Calculated properties

Formula	Symmetry	Case	Theory	Remark	Result	expt.
CsCl-type lanthanum phosphide	-	-	HSE12s	-	average DOS within approximately ±0.2 eV of the Fermi level 0.210 states/eV per atom; ⟨vF⟩ 5.022 10⁵ m/s	-
RuRhCo	Pmm2, no. 25	-	DFT (PBEsol)	-	average DOS within approximately ±0.2 eV of the Fermi level 1.378 states/eV per atom; spin polarization near the Fermi level -6.23 %; largest on-site spin moment 1.424 μB	-
Mn2Rh3As	P-3m1, no. 164	-	DFT (r2SCAN)	-	average DOS within approximately ±0.2 eV of the Fermi level 0.305 states/eV per atom; spin polarization near the Fermi level 87.87 %; largest on-site spin moment 3.876 μB	-
Sc3Bi2Se	Immm, no. 71	-	r2SCAN-L	-	average DOS within approximately ±0.2 eV of the Fermi level 0.449 states/eV per atom	-
ordered Hf0.5Zr0.5Se1.5Te0.5	P3m1, no. 156	-	rVV10	-	average DOS within approximately ±0.2 eV of the Fermi level 0.212 states/eV per atom	-
Ta3MnRu2(110) slab	P4/mmm, no. 123	4.3 Å slab	hybrid DFT (HSE06)	-	average DOS within approximately ±0.2 eV of the Fermi level 0.566 states/eV per atom	-
VSTe	R-3m, no. 166	-	HSE06+D3(BJ)	-	average DOS within approximately ±0.2 eV of the Fermi level 0.268 states/eV per atom; spin polarization near the Fermi level 32.30 %; G_Hill 17.01 GPa; Hill-averaged Young's modulus 44.70 GPa; elastic constant C11 78.83 GPa; elastic constant C12 59.04 GPa	-
CsMoTeO6	P312, no. 149	-	DFT (PBEsol)	-	average DOS within approximately ±0.2 eV of the Fermi level 0.182 states/eV per atom	-
Mn3B4	Immm, no. 71	biaxially strained by -2.4% in the (100) plane, cell otherwise fixed	DFT (PBEsol)	-	average DOS within approximately ±0.2 eV of the Fermi level 0.609 states/eV per atom; spin polarization near the Fermi level 8.23 %; largest on-site spin moment 1.421 μB; mean in-plane stress σ∥ (positive = tensile) -18.21 GPa	unstrained Mn3B4 (Immm): ordered moment 0.44 μB (powder, for Mn, Mn at 4(g) site, neutron diffraction)
lithium disulfide	Fm-3m, no. 225	-	WC	-	average DOS within approximately ±0.2 eV of the Fermi level 0.917 states/eV per atom; ⟨vF⟩ 4.375 10⁵ m/s	-
Zr3SiO(100) slab	Cmcm, no. 63	7.0 Å slab	optPBE-vdW	-	average DOS within approximately ±0.2 eV of the Fermi level 0.769 states/eV per atom	-
Pt6AgAu	P4/mmm, no. 123	-	DFT (PBEsol)	-	average DOS within approximately ±0.2 eV of the Fermi level 0.935 states/eV per atom	-
CdPt5Pd2	I4/mmm, no. 139	-	HISS	-	average DOS within approximately ±0.2 eV of the Fermi level 0.592 states/eV per atom	-
full-Heusler FeCo2Ge	-	-	DFT-LDA	doubtful: the average over energy may be far from the value at the Fermi level itself, and can even change the other way	average DOS within approximately ±0.2 eV of the Fermi level 1.359 states/eV per atom	-
tetragonal Mn3Ge	-	-	WC	not the ground state	average DOS within approximately ±0.2 eV of the Fermi level 0.725 states/eV per atom; ⟨vF⟩ 2.453 10⁵ m/s; spin polarization near the Fermi level -15.05 %; largest on-site spin moment 2.041 μB	ordered moment 1.7 μB (D0_22, for Mn, 298 K, composition Mn3.4Ge, site II, alternative solution)
BaRu2SiP	I4mm, no. 107	-	DFT-LDA	-	average DOS within approximately ±0.2 eV of the Fermi level 0.377 states/eV per atom	-
Ta2W2Ir	I4/mmm, no. 139	-	MS-B86bl	-	average DOS within approximately ±0.2 eV of the Fermi level 0.737 states/eV per atom	-
Y3IrAl3SnGe	P-6, no. 174	+0.75% [11-20] uniaxial strain	DFT (PBEsol)	-	average DOS within approximately ±0.2 eV of the Fermi level 0.260 states/eV per atom; strain-induced change in total energy 0.460 meV atom⁻¹; σ_uniaxial (tensile > 0) 0.971 GPa	-
CaFe2Si2	I4/mmm, no. 139	+2% [100] uniaxial strain	DFT (r2SCAN)	-	average DOS within approximately ±0.2 eV of the Fermi level 0.458 states/eV per atom; spin polarization near the Fermi level 34.04 %; largest on-site spin moment 2.294 μB; strain-induced change in total energy 1.414 meV atom⁻¹; σ_uniaxial (tensile > 0) 1.546 GPa	-
Ru3Te2	R32	-	WC	-	average DOS within approximately ±0.2 eV of the Fermi level 1.377 states/eV per atom	-
Mg4GaSn	P4/mmm	-	hybrid DFT (HSE06)	-	average DOS within approximately ±0.2 eV of the Fermi level 0.279 states/eV per atom	-
Fe3Pt2Pd3	P-4m2, no. 115	+1.5% (001) biaxial strain	DFT (PBEsol)	-	average DOS within approximately ±0.2 eV of the Fermi level 0.938 states/eV per atom; spin polarization near the Fermi level -45.61 %; largest on-site spin moment 3.017 μB; strain-induced change in total energy 4.576 meV atom⁻¹; mean in-plane stress σ∥ (positive = tensile) 3.374 GPa	-
NbRu2Al	Fm-3m	+1% biaxial strain in the (001) plane	rev-vdW-DF2	-	average DOS within approximately ±0.2 eV of the Fermi level 0.071 states/eV per atom; strain-induced change in total energy 4.057 meV atom⁻¹; mean in-plane stress σ∥ (positive = tensile) 4.410 GPa	-
Y2NiGa	P4/mmm, no. 123	-	DFT (PBEsol)	-	average DOS within approximately ±0.2 eV of the Fermi level 0.576 states/eV per atom; G_Hill 36.49 GPa; Hill-averaged Young's modulus 95.10 GPa; elastic constant C11 129.7 GPa; elastic constant C12 52.55 GPa; elastic constant C13 62.92 GPa	-
Hf6PdGa2	P-62m, no. 189	-	WC	-	average DOS within approximately ±0.2 eV of the Fermi level 0.936 states/eV per atom	-
Ba2TiMnSe6	P-3m1	-	DFT (r2SCAN)	not the ground state	average DOS within approximately ±0.2 eV of the Fermi level 0.273 states/eV per atom; spin polarization near the Fermi level 3.27 %; largest on-site spin moment 3.082 μB	-
L11 PtCu	R-3m	+0.8% biaxial strain in the (10-10) plane	DFT-LDA	-	average DOS within approximately ±0.2 eV of the Fermi level 0.398 states/eV per atom; ⟨vF⟩ 7.860 10⁵ m/s; strain-induced change in total energy 1.951 meV atom⁻¹; mean in-plane stress σ∥ (positive = tensile) 2.963 GPa	-
Mo2As2P	Cm, no. 8	-	HSE12	-	average DOS within approximately ±0.2 eV of the Fermi level 0.195 states/eV per atom	-
Ti2CrAg	P4/mmm, no. 123	with the lattice vectors of Zr2CrAg	AM05	-	average DOS within approximately ±0.2 eV of the Fermi level 1.046 states/eV per atom	-
Ta2V3	Fmmm, no. 69	-	r2SCAN+SOC	-	average DOS within approximately ±0.2 eV of the Fermi level 1.322 states/eV per atom	-
D022 tantalum trialuminide	I4/mmm, no. 139	[100]–[001] shear strain: +1.5%	hybrid DFT (HSE06)	-	average DOS within approximately ±0.2 eV of the Fermi level 0.107 states/eV per atom; strain-induced change in total energy 1.269 meV atom⁻¹; shear stress component 1.730 GPa	-
Au2CuAl	P4/mmm	on the lattice of Pt2CuAl	DFT (r2SCAN)	-	average DOS within approximately ±0.2 eV of the Fermi level 0.262 states/eV per atom; ⟨vF⟩ 11.63 10⁵ m/s; ħω_p (directional average) 8.793 eV; free-carrier plasma energy in the ab plane 8.762 eV; free-carrier plasma energy in the c direction 8.854 eV; direction-averaged ρλ 8.018 10⁻¹⁶ Ω m²	-